YMnW2O8 (P-1)
functional: r²SCAN+U shifted to the HSE06 gap
refractive index at long wavelengths: 2.28
electronic permittivity: 5.21
refractive index at 589 nm: 2.39
birefringence at long wavelengths: 0.191
birefringence at 589 nm: 0.141
onset of direct absorption at 1 per μm: 1.52 eV

RaBrF (P4/nmm)
functional: r²SCAN+rVV10 shifted to the HSE06 gap
refractive index at long wavelengths: 1.78
electronic permittivity: 3.15
refractive index at 589 nm: 1.80
birefringence at long wavelengths: 0.011
birefringence at 589 nm: 0.012
Abbe number: 45

Rb2U3WO12 (C2/m, no. 12)
functional: r²SCAN+U shifted to the HSE06 gap
refractive index at long wavelengths: 1.97
electronic permittivity: 3.86
refractive index at 589 nm: 2.02
birefringence at long wavelengths: 0.021
birefringence at 589 nm: 0.017
Abbe number: 21

YOBr (P4/nmm)
functional: r²SCAN+rVV10 shifted to the HSE06 gap
refractive index at long wavelengths: 1.98
electronic permittivity: 3.92
refractive index at 589 nm: 2.02
birefringence at long wavelengths: 0.093
birefringence at 589 nm: 0.100
Abbe number: 37

KIn2NpI6 (R3, no. 146)
functional: r²SCAN+rVV10 shifted to the HSE06 gap
refractive index at long wavelengths: 2.04
electronic permittivity: 4.15
refractive index at 589 nm: 2.13
birefringence at long wavelengths: 0.018
birefringence at 589 nm: 0.020
Abbe number: 16

RbYFeBr6 (C2, no. 5)
functional: r²SCAN+U+rVV10 shifted to the HSE06 gap
refractive index at long wavelengths: 1.78
electronic permittivity: 3.17
refractive index at 589 nm: 1.82
birefringence at long wavelengths: 0.024
birefringence at 589 nm: 0.029
Abbe number: 28

CaMoO3 (C2/c, no. 15)
functional: r²SCAN+U shifted to the HSE06 gap
refractive index at long wavelengths: 2.65
electronic permittivity: 7.00
birefringence at long wavelengths: 0.287
birefringence at 589 nm: 0.754
onset of direct absorption at 1 per μm: 1.44 eV

K2GePoO6 (R3)
functional: r²SCAN shifted to the HSE06 gap
refractive index at long wavelengths: 1.91
electronic permittivity: 3.63
refractive index at 589 nm: 1.99
birefringence at long wavelengths: 0.131
birefringence at 589 nm: 0.175
Abbe number: 13

Cs3PrEr2Te6 (C2/m, no. 12)
functional: r²SCAN+rVV10 shifted to the HSE06 gap
refractive index at long wavelengths: 2.47
electronic permittivity: 6.11
refractive index at 589 nm: 2.77
birefringence at long wavelengths: 0.118
birefringence at 589 nm: 0.223
onset of direct absorption at 1 per μm: 2.73 eV

Na7H5O (Cmcm, no. 63)
functional: r²SCAN shifted to the HSE06 gap
refractive index at long wavelengths: 1.64
electronic permittivity: 2.70
refractive index at 589 nm: 1.69
birefringence at long wavelengths: 0.039
birefringence at 589 nm: 0.044
Abbe number: 19

Na3I2Br (I4/mmm)
functional: r²SCAN shifted to the HSE06 gap + SOC
refractive index at long wavelengths: 1.80
electronic permittivity: 3.24
refractive index at 589 nm: 1.84
birefringence at long wavelengths: 0.002
birefringence at 589 nm: 0.002
Abbe number: 27

Ni2InSeS2 (Cc, no. 9)
functional: r²SCAN shifted to the HSE06 gap
refractive index at long wavelengths: 3.69
electronic permittivity: 13.6
refractive index at 589 nm: 3.50
birefringence at long wavelengths: 0.522
birefringence at 589 nm: 0.603
onset of direct absorption at 1 per μm: 1.48 eV